Calculations on GaTl2Zr (I4/mmm) with hybrid DFT (HSE06) yield a unit cell volume of 173.9 Å³ and a number of atoms in the cell of 8.
Calculations on Cu4DyIn (F-43m) with DFT (r2SCAN) yield a unit cell volume of 367.9 Å³ and a number of atoms in the cell of 24.
With r2SCAN+D3(BJ), we obtain for O3W (Cmcm) a unit cell volume of 255.1 Å³, a number of formula units Z of 4 and a volume per atom of 15.94 Å³.
Calculations on Na4SeSO8 (F222) with MACE-MPA-0 (machine-learned potential) yield a unit cell volume (56 atoms) of 786.2 Å³ and a volume per atom of 14.04 Å³.
With vdW-DF3-opt2, we obtain for Cr2K3P3S12 (P21/c) (remark: it relaxed far from the starting structure) a unit cell volume of 2018 Å³ and a number of formula units Z of 4.
With DFT (r2SCAN), we obtain for Cs2O5Os (P63/mmc) a unit cell volume of 352.5 Å³ and a number of formula units Z of 2.
Calculations on Nb4Ta (I4/mmm) with rev-vdW-DF2 yield a unit cell volume of 178.7 Å³ and a number of formula units Z of 2.
Calculations on CoFe (R-3m) with DFT (PBEsol) yield a unit cell volume (hexagonal axes) of 64.85 Å³ and a number of atoms in the cell of 6.